Within r²SCAN+rVV10, Sn2Se3 (Pnma) is found to have a theoretical band-gap energy of 0.3 eV.